DFT results

Q: What does LAK give for AlNiFeTi in F-43m (+4.5% biaxial strain in the (001) plane)?
A: The electronic density of states near the Fermi level (within about 0.2 eV) is 0.385 states/eV per atom, the ⟨v_F⟩ is 3.348 10⁵ m/s, the DOS spin polarization near E_F is 71.73 % and the largest atomic spin magnetic moment is 1.454 μ_B.

Q: What does DFT (r2SCAN) give for ZnMnSe2 in R3m?
A: The computed energy band gap is 1.73 eV.

Task: estimate the r2SCAN+rVV10 result for a (111)-oriented ZnCu₂SiTe₂S₂ surface in Fmm2 (remark: may be polar).
Answer: surface energy 0.72 J m-2

Task: estimate the r2SCAN+rVV10 with HSE06 band edges result for SiO₂(110) (I-42d) deposited on ZnIn₂Se₄(100).
Answer: hole barrier from the film into the substrate -4.25 eV and electron barrier from the substrate into the film 1.76 eV

Task: estimate the DFT (r2SCAN) result for BaSiTeO₆ in P312.
Answer: Fröhlich polaron constant α of conduction electrons 2.67, electron polaron binding energy 152 meV, electron polaron effective mass 0.98 m0 and effective longitudinal optical phonon frequency 55 meV

Q: What does r2SCAN+rVV10 give for I4/mmm TaNi2(112) on P-4m2 HgCdTe2(001) [zincblende (100)]?
A: The shortest distance across the interface is 2.55 angstrom and the interface dipole potential is -0.31 eV.

Task: estimate the DFT (r2SCAN) result for Y₈SiP₃Se₄ in R-3m.
Answer: incompressibility 82 GPa

Task: estimate the DFT (r2SCAN) result for CsCl-type AuSc.
Answer: reflectivity for light of wavelength 450 nm 28 %, reflectivity for light of wavelength 550 nm 28 %, reflectivity for light of wavelength 633 nm 48 % and reflectivity for light of wavelength 650 nm 50 %

Q: What does DFT (r2SCAN) give for NaK₃Si₄ in P2₁/c?
A: The elastic modulus c44 is 10.9 GPa, the elastic modulus c55 is 12.0 GPa, the elastic modulus c66 is 8.8 GPa, the elastic modulus c15 is 1.5 GPa, the elastic modulus c25 is -0.3 GPa and the elastic modulus c35 is -1.4 GPa.

Q: What does r2SCAN+rVV10 give for BaHI in P4/nmm?
A: The electric field gradient V_zz at Ba is 4.67 ×10²¹ V/m², the EFG asymmetry parameter η at the Ba site is 0.00, the absolute value of the nuclear quadrupole coupling constant of barium is 26.6 MHz, the highest Ba NQR frequency is 13.3 MHz, the electric field gradient V_zz at H is -0.056 ×10²¹ V/m² and the EFG asymmetry parameter η at the H site is 0.00.

Q: What does hybrid DFT (HSE06) give for ZrSiC₂ in P3m1 (at 5 GPa)?
A: The computed energy band gap is 1.40 eV.

Q: What does r2SCAN+U and HSE06 give for NiCa₂Te₄O₁₀Cl₂ in P-1?
A: The wavenumber of the most intense infrared band is 285 cm^-1, the integrated IR intensity (strongest peak) is 1906 km/mol, the sum of IR intensities is 12355 km/mol and the highest polar LO phonon frequency is 827 cm^-1.

Task: estimate the DFT (r2SCAN) result for ZnIr₈ in I4/mmm.
Answer: density of states at the Fermi level with spin-orbit coupling 0.87 per eV per atom and cohesive energy with SOC 5.83 eV per atom

Task: estimate the r2SCAN+rVV10 shifted to the HSE06 gap result for Sn₂SeS₃ in Cm.
Answer: refractive index at 589 nm for light polarized almost perpendicular to the bc plane 3.00, RI at 589 nm (9° from the c axis) 3.06 and real part of the refractive index for E ∥ b at 589 nm 3.08

Task: estimate the PET-OMAD-S (machine-learned potential) result for Mg3ZrTi2N6 in C2/m.
Answer: shear modulus (VRH average) 139.8 GPa, Hill-averaged Young's modulus 338.7 GPa, maximum zone-centre vibrational frequency of the computational cell 684.4 cm^-1, alloy formation enthalpy from the R-3m parent compounds MgTiN₂ and MgZrN₂ 22.87 meV atom⁻¹, ν (Hill average) 0.211 and longitudinal wave velocity of the polycrystalline aggregate 9.069 km s⁻¹

Task: estimate the r2SCAN shifted to the HSE06 gap result for PbReO4Cl in Pmn21.
Answer: threshold energy for direct absorption of 1 per micrometer 4.72 eV, computed absorption threshold measured from the band-gap energy 0.17 eV, threshold energy for direct absorption of 10 per micrometer 4.77 eV, absorption coefficient at 589 nm from direct transitions 0.00 per μm and ideal solar cell efficiency for a 0.5 μm thick absorber with direct absorption only 0.0 %

Experiment gives FePO4 (heterosite, Pnma) a refractive index of 1.89 (at 589 nm, middle principal value, natural mineral, may contain Mn).
Task: estimate the r2SCAN+U and HSE06 result for monoclinic FePO₄.
Answer: ε_∞ 3.08, phonon contribution to the static permittivity 4.65, index of refraction (n) 1.75, linear birefringence 0.034, normal-incidence reflectivity from ε_∞ 0.075 and electronic polarisability 8.13 Å³ per formula unit

Q: What does DFT (r2SCAN) give for CrMo₃V₂ in Cmmm?
A: The reflectivity for light of wavelength 450 nm is 58 %, the reflectivity for light of wavelength 550 nm is 61 %, the reflectivity for light of wavelength 633 nm is 61 % and the reflectivity for light of wavelength 650 nm is 61 %.

Task: estimate the DD-RSH-CAM result for a Sn substitutional on In (SnIn) in In₂GeS₄ in Pnma (site 4c at 0.07 0.25 0.1).
Answer: (0/+) CTL above the VBM 1.07 eV, (0/+) CTL below the CBM 0.36 eV, (−/0) CTL above the VBM 1.18 eV and (−/0) CTL below the CBM 0.25 eV

Q: What does DFT (PBEsol) give for VNb₂TaN₄ in P3m1?
A: The volume per atom is 10.1 Å³/atom.

Task: estimate the DFT (r2SCAN) result for SnInAu₂ in Pm.
Answer: number of electrons in occupied 5s states per Sn atom 1.7, centroid of the occupied Sn 5s PDOS (E_F = 0) -7.04 eV, number of electrons in occupied 5p states per Sn atom 2.5 and centroid of the occupied Sn 5p PDOS (E_F = 0) -3.70 eV

Task: estimate the DFT (r2SCAN) result for Al₂Fe₃Th in P6/mmm.
Answer: largest atom-resolved magnetic moment 2.60 μ_B, magnetization 0.00 T, modulus of the electron spin polarization P(E_F) 0.00 % and FM stabilisation energy against the most favourable competing order -75 meV per magnetic atom

Task: estimate the DFT (PBEsol) result for Au₂Nb₃Zr₃ in R32.
Answer: electronic density of states near the Fermi level (within about 0.4 eV) 0.780 states/eV per atom and alloy formation enthalpy from the Pm-3n parent compounds Nb₃Au and Zr₃Au -19.57 meV atom⁻¹

Task: estimate the HSE06 + SOC result for conduction-band electrons in Pd₃TlO₄ in Fm-3m.
Answer: thermopower S with 1e+18 carriers/cm³ at 900 K -581 μV/K, thermopower S with 1e+19 carriers/cm³ at 900 K -384 μV/K, thermopower S with 1e+20 carriers/cm³ at 900 K -197 μV/K and thermopower S with 1e+21 carriers/cm³ at 900 K -69 μV/K

Q: What does DFT (r2SCAN) give for IrNi₃Y₃ in Cmcm?
A: The volume per atom is 18.6 Å³/atom.

Q: What does r2SCAN+rVV10 give for GaSeCl in Pmn2₁?
A: The electric field gradient V_zz at Ga is -3.11 ×10²¹ V/m², the EFG asymmetry parameter η at the Ga site is 0.57, the absolute value of the nuclear quadrupole coupling constant of gallium is 12.9 MHz, the highest Ga NQR frequency is 6.77 MHz, the electric field gradient V_zz at Se is -15.3 ×10²¹ V/m² and the EFG asymmetry parameter η at the Se site is 0.10.

Q: What does DFT (r2SCAN) give for RuNi₃La₂Ge₄ in P-4m2?
A: The absolute value of the nuclear quadrupole coupling constant of ruthenium is 19.1 MHz and the highest Ru NQR frequency is 5.74 MHz.

Task: estimate the DFT (r2SCAN) result for Ga₈RuU₂ in P4/mmm.
Answer: N(E_F) 0.35 per eV per atom

Task: estimate the r2SCAN+rVV10 result for Fm-3m TaC(100) on P42/mnm SnO2(100).
Answer: shortest distance across the interface 2.08 angstrom and interface dipole potential -2.20 eV

Task: estimate the DFT (r2SCAN) result for AlAu₃ in Pmmn.
Answer: N(E_F) 0.28 per eV per atom

Q: What does DFT (r2SCAN) give for Zn₆CuPd₂ in P6/mmm?
A: The Im ε_inter at ħω = 0.5 eV is 64, the Im ε_inter at ħω = 0.75 eV is 35, the Im ε_inter at ħω = 1 eV is 14, the Im ε_inter at ħω = 1.25 eV is 9.8, the Im ε_inter at ħω = 1.5 eV is 9.5 and the Im ε_inter at ħω = 2 eV is 9.2.

Q: What does r2SCAN+SOC give for GaInHf₆N in P3m1 (remark: doubtful: it includes the strain energy of another functional's geometry)?
A: The E_form is -0.59 eV per atom.